First-principles data

Task: estimate the r²SCAN result for trigonal Cu2ZrHfP2 (space group No. 164).
Answer: net magnetic moment 0.00 μB/formula unit

Q: What does vdW-DF-cx give for triclinic La2NI3 (space group No. 2)?
A: The net magnetic moment is 0.00 μB/formula unit.

Q: What does PBEsol give for trigonal CrInCaF6 (space group No. 149) (remark: another spin order may be lower)?
A: The net magnetic moment is 3.00 μB/formula unit.

Task: estimate the r²SCAN result for triclinic Ga2Zn2S5 (space group No. 1).
Answer: net magnetic moment 0.00 μB/formula unit

Q: What does r²SCAN give for AlB2-type lutetium diboride?
A: The net magnetic moment is 0.00 μB/formula unit.

Q: What does r²SCAN give for monoclinic CdC2O5 (space group No. 5)?
A: The net magnetic moment is 0.00 μB/formula unit.

Task: estimate the PBEsol result for monoclinic MnPSe4 (space group No. 12).
Answer: net magnetic moment 2.2 μB/formula unit

Q: What does PBE give for tetragonal RhSbO4 (space group No. 109)?
A: The net magnetic moment is 0.00 μB/formula unit.

Task: estimate the r²SCAN result for CaCu5-type Fe5Th.
Answer: net magnetic moment 11.6 μB/formula unit

Q: What does r²SCAN give for cubic CaBa2SeO6 (space group No. 225)?
A: The net magnetic moment is 0.00 μB/formula unit.

Task: estimate the r²SCAN result for Lu5YCu4 (space group Cm).
Answer: net magnetic moment 1.41 μB/formula unit

Q: What does PBE give for cubic IrNbSi (space group No. 216)?
A: The net magnetic moment is 0.00 μB/formula unit.

Task: estimate the r2SCAN+rVV10 result for Cu2Zn2Al4Te9 (space group C2).
Answer: net magnetic moment 0.00 μB/formula unit

Task: estimate the PBE result for rhombohedral Sc2FeCoO6 (space group No. 146).
Answer: net magnetic moment 0.00 μB/formula unit

Q: What does r²SCAN give for PrNiSn3 (space group Cmmm) (remark: 4f moments left out)?
A: The net magnetic moment is 0.00 μB/formula unit.

Task: estimate the r²SCAN result for NiRhAs (space group P4mm) (remark: the magnetic order is undecided).
Answer: net magnetic moment 0.25 μB/formula unit